r²SCAN run on hexagonal Cu3Sn (space group No. 194), -2% equibiaxial strain in (0001) finished: mean in-plane stress, positive in tension = -3.211 GPa